DFT results

Cu2 Ge1 Hg1 S2 Te2 in No. 42, (110) slab, 11.6 Å film; MACE-MPA-0 (machine-learned potential); specific surface energy 0.28 J/m2
Cu₂Ga₂SeS₃ in C2, monoclinic, Dy-on-Cu substitution; r2SCAN with HSE06 band edges (remark: further charges may be stable; 4f levels left out); ε(2+/0) − Ev 1.34 eV; Ec − ε(2+/0) 0.60 eV
LiAcPuO6 in P312; r2SCAN; mean atomic volume 14.7 Å^3/atom
schafarzikite-type MgSb2O4; r2SCAN; effective longitudinal optical phonon frequency 56 meV
Cu3 Ga1 Zn3 in No. 65; r2SCAN; imaginary part of the dielectric constant due to interband transitions at 0.5 eV 121; imaginary part of the dielectric constant due to interband transitions at 0.75 eV 44; imaginary part of the dielectric constant due to interband transitions at 1 eV 22; imaginary part of the dielectric constant due to interband transitions at 1.25 eV 11; imaginary part of the dielectric constant due to interband transitions at 1.5 eV 6.6; imaginary part of the dielectric constant due to interband transitions at 2 eV 7.0
Bi1 Ca2 H1 in No. 129; r2SCAN shifted to the HSE06 gap with spin–orbit coupling; computed energy difference ΔE (absorption onset minus band gap) 1.01 eV; photon energy at which the direct absorption coefficient reaches 10 μm⁻¹ 2.19 eV; direct-transition absorption coefficient α(589 nm) 7.2 per μm; η_max of an ideal 0.5 μm thick solar cell (direct transitions only) 5.7 %
RbPuSnI6 in P312; r2SCAN+rVV10; E_hull 36 meV per atom; E_coh 3.03 eV atom⁻¹; density 4.71 g/cc; spin-orbit-corrected formation energy per atom -1.140 eV atom⁻¹
greenockite (cadmium(II) sulfide), holes; PBEsol on HSE06 bands with spin–orbit coupling; carrier drift mobility in the a direction at 300 K 30 cm2/V·s; c-axis drift mobility (300 K) 22 cm2/V·s
Ag1 Zn2 in No. 8; r2SCAN; L* value 85; CIELAB a* (+ red, − green) 0.00; CIELAB b* -5; C* value in CIELAB color space 5
Ga1 Rh1 Zn1 in No. 47; r2SCAN; unscreened Drude plasma frequency ħω_p 6.87 eV; minimum unscreened ħω_p over polarizations 5.70 eV; lowest volume plasmon energy Ep 14.25 eV; LSPR quality factor −ε′/ε″ (λ = 633 nm) 0.81; solar absorptance of an opaque sample 36 %; fraction of daylight transmitted by a 10-nm-thick film 57 %
O1 Sb6 Se2 Sn9 in No. 157, (11-22) slab; r2SCAN; specific surface energy 0.28 J/m2
C5H16Cl2MgO9P2 in No. 2, (1-10) slab, top layer H (out of H2O3), then 2 H (out of H3Cl), H (out of HO), C (out of CHP2O), H (out of H2O), C (out of CH), 2 H (out of H2O2), C (out of CH), H (out of 3 H), CO, 2 H (out of 3 H), H (out of CH), 2 O (out of H2O2), H (out of CH), HO (out of H2O), HP2O (out of CHP2O), HOCl (out of H4OCl), HO3 (out of H2O3) and CCl; r2SCAN+rVV10; height of occupied surface states above the valence-band maximum (VBM) 0.15 eV; isotropic surface stress f (tensile positive) 0.2 N/m
Ac1 Ge2 Pa1 Pt2 in No. 164; r2SCAN; electron occupation of the 5f subshell per protactinium atom 1.7; protactinium 5f band centre (filled states only, Fermi level at zero) -1.48 eV; electron occupation of the 5d subshell per platinum atom 8.8; platinum 5d band centre (filled states only, Fermi level at zero) -3.84 eV; electron occupation of the 4s subshell per germanium atom 1.3; germanium 4s band centre (filled states only, Fermi level at zero) -9.03 eV
N2 Ti1 V1 in No. 59, (102) slab; r2SCAN; vacuum work function 2.98 eV
ordered In0.25Ga1.75O3 in No. 2, native Ga interstitial (Ga_i); r2SCAN with HSE06 band edges (remark: further charges may be stable); zero-phonon line (ZPL) for hole capture at q = +1 3.31 eV; dFC (hole capture, initial charge state +1) 1.37 eV; mean phonon energy of the q → q + 1 hole-capture transition with q = +1 48 meV; classical nonradiative hole-trapping barrier (defect charge +1 before capture) 0.69 eV; PL peak position for radiative hole capture by the +1 charge state 1.94 eV; luminescence band width at 300 K for capture of a hole by the defect with charge +1 0.71 eV
SrPd4Sb2 in P42/mnm; r2SCAN; mean atomic volume 20.2 Å^3/atom
AgIrCl6 in C2, at 300 K; r2SCAN+rVV10; cubic-to-harmonic force ratio in percent at classical thermal displacements 19; 4ph percentage of the scattering rate of heat-carrying modes 12; coherence contribution to lattice thermal conductivity in percent 10
Hf2Se in P63/mmc; r2SCAN; computed band gap 0.00 eV
RhPt3 in Pmmm; r2SCAN; nearest-neighbour spacing d(Pt–Pt) 2.72 Å; first-neighbor distance r(Rh–Pt) 2.76 Å
monolayer MoSe2/Au (100); r2SCAN+rVV10; unrelaxed separation energy per unit area 0.788 J/m2; interfacial spacing 2.73 Å; work function Φ of the contact 5.21 eV; vacuum-level shift ΔE_vac upon sheet adsorption -0.644 eV
Pd2Be in I4/mmm; r2SCAN (remark: metallic, and in good metals electrons carry most of the heat); electron thermal conductivity ke at 300 K (WF law) 210 W m-1 K-1; B/G 2.61; longitudinal speed of sound 5.28 km/s; shear sound velocity 2.66 km/s; average speed of sound 2.98 km/s; Debye temperature θD 384 K; κph,min 1.1 W m-1 K-1
Bi1 O8 Sr6 in No. 225; HSE06; magnitude of the largest O magnetic moment within atomic spheres 0.12 μB; magnitude of the largest Bi magnetic moment within atomic spheres 0.12 μB
Al2 Si1 Te1 in No. 122, (110) slab, top layer Al, then SiTe, from the bulk band edges; r2SCAN+rVV10; surface IP 5.15 eV
Bi1 Sn1 Ti6 in No. 38; r2SCAN; mean atomic volume 18.4 Å^3/atom